Within r²SCAN+rVV10 with HSE06 band edges, I-site Se (Se_I) in α-BeI₂ (Ibam, no. 72) (assuming phase equilibrium with the bulk decomposition products) is found to have an E_f(q = +1, EF = E_VBM) of 1.59 eV, an E_f(q = 0, EF = E_VBM) of 2.08 eV and an E_f(q = -1, EF = E_VBM) of 3.80 eV.
Within r²SCAN with HSE06 band edges, O-site N (N_O) in monoclinic ordered In₁.₇₅Ga₀.₂₅O₃ (C2/c, no. 15) (Wyckoff site 8f, x = 0.1, y = 0.13, z = 0.74, optimal growth conditions for forming this defect) is found to have an E_f(q = +3, EF = E_VBM) of -0.82 eV, an E_f(q = +2, EF = E_VBM) of 0.33 eV, an E_f(q = 0, EF = E_VBM) of 2.90 eV and an E_f(q = -1, EF = E_VBM) of 4.81 eV.
A missing O atom (V_O) in tetragonal Sc₂WO₆ (P4₂/mnm, no. 136) (Wyckoff position 4f (0.29, 0.29, 0), growth conditions most favorable for the defect) was studied in r²SCAN with HSE06 band edges (remark: further charges may be stable), where its E_f(q = +2, EF = E_VBM) equals -3.49 eV and its E_f(q = +1, EF = E_VBM) equals -0.46 eV.
Within r²SCAN with HSE06 band edges, P-site Se (Se_P) in orthorhombic Li₃P₇ (P2₁2₁2₁, no. 19) (4a site, fractional coordinates 0.03, 0.93, 0.23, growth limit where the defect forms most readily) is found to have an E_f(q = +1, EF = E_VBM) of 0.89 eV, an E_f(q = 0, EF = E_VBM) of 2.34 eV and an E_f(q = -1, EF = E_VBM) of 3.84 eV.
Within r²SCAN with HSE06 band edges, S on N's site in γ-Ge3N4 (Fd-3m) (in equilibrium with the phases into which the crystal would decompose) (remark: further charges may be stable) is found to have an E_f(q = 0, EF = E_VBM) of 4.05 eV and an E_f(q = -1, EF = E_VBM) of 6.96 eV.
Mg on Ga's site in ScGa7N8 (Cm) (site 4b at 0.25 0.25 0.5, in the growth that favours it most) was studied in r²SCAN with HSE06 band edges (remark: further charges may be stable), where its E_f(q = +1, EF = E_VBM) equals 2.63 eV, its E_f(q = 0, EF = E_VBM) equals 1.98 eV and its E_f(q = -1, EF = E_VBM) equals 2.60 eV.
Within r²SCAN with HSE06 band edges, a missing O atom (V_O) in monoclinic YScO₂(O₂) (Cm, no. 8) (2a position, fractional coordinates 0.33, 0, 0.1, equilibrated with the crystal's decomposition phases) is found to have an E_f(q = +2, EF = E_VBM) of 0.76 eV, an E_f(q = 0, EF = E_VBM) of 0.44 eV, an E_f(q = -1, EF = E_VBM) of 3.00 eV and an E_f(q = -2, EF = E_VBM) of 5.56 eV.
An As self-interstitial (Asᵢ) in monoclinic InAsSe₃ (C2/m, no. 12) (growth conditions most conducive to defect formation) was studied in r²SCAN+rVV10 with HSE06 band edges (remark: further charges may be stable), where its E_f(q = +2, EF = E_VBM) equals 0.56 eV, its E_f(q = +1, EF = E_VBM) equals -0.31 eV and its E_f(q = 0, EF = E_VBM) equals 0.52 eV.
Te-site Br (Br_Te) in marcasite-type OsTe₂ (growth conditions most conducive to defect formation) was studied in r²SCAN with HSE06 band edges, where its E_f(q = +1, EF = E_VBM) equals 1.60 eV, its E_f(q = 0, EF = E_VBM) equals 2.27 eV and its E_f(q = -1, EF = E_VBM) equals 3.23 eV.
A H interstitial (Hᵢ) in rhombohedral RbPt₂S₃ (R-3m, no. 166) (growth conditions most conducive to defect formation) was studied in r²SCAN with HSE06 band edges, where its E_f(q = +1, EF = E_VBM) equals 0.30 eV, its E_f(q = 0, EF = E_VBM) equals 1.43 eV and its E_f(q = -1, EF = E_VBM) equals 3.12 eV.
P-site N (N_P) in hexagonal SrIn₂P₂ (P6₃/mmc, no. 194) (growth conditions most conducive to defect formation) was studied in r²SCAN+rVV10 with HSE06 band edges, where its E_f(q = 0, EF = E_VBM) equals 1.48 eV, its E_f(q = -1, EF = E_VBM) equals 2.47 eV and its E_f(q = -2, EF = E_VBM) equals 3.69 eV.
Within r²SCAN with HSE06 band edges, Si-site B (B_Si) in L21 Fe₂TiSi (growth conditions most conducive to defect formation) is found to have an E_f(q = 0, EF = E_VBM) of 3.07 eV and an E_f(q = -1, EF = E_VBM) of 3.07 eV.
Within r²SCAN with HSE06 band edges, Al-site Si (Si_Al) in monoclinic GaAl₂N₃ (Cm, no. 8) (2a site, fractional coordinates 0.67, 0, 0.33, growth limit where the defect forms most readily) is found to have an E_f(q = +1, EF = E_VBM) of -2.58 eV and an E_f(q = 0, EF = E_VBM) of 2.05 eV.
A Hg-on-Rh antisite defect (Hg_Rh) in cubic HgRh₂Se₄ (Fd-3m, no. 227) (growth conditions most conducive to defect formation) was studied in r²SCAN with HSE06 band edges (remark: further charges may be stable), where its E_f(q = +1, EF = E_VBM) equals 1.41 eV, its E_f(q = 0, EF = E_VBM) equals 1.69 eV and its E_f(q = -1, EF = E_VBM) equals 1.93 eV.
Within r²SCAN+rVV10 with HSE06 band edges, a Sn-on-Ge antisite defect (Sn_Ge) in monoclinic SnGeS₃ (P2₁/c, no. 14) (growth conditions most conducive to defect formation) (remark: further charges may be stable) is found to have an E_f(q = +1, EF = E_VBM) of 0.36 eV and an E_f(q = 0, EF = E_VBM) of 0.39 eV.
Within r²SCAN+rVV10 with HSE06 band edges, a H interstitial (Hᵢ) in monoclinic BaP₃ (C2/m, no. 12) (growth conditions most conducive to defect formation) is found to have an E_f(q = +1, EF = E_VBM) of 0.41 eV, an E_f(q = 0, EF = E_VBM) of 1.55 eV and an E_f(q = -1, EF = E_VBM) of 3.00 eV.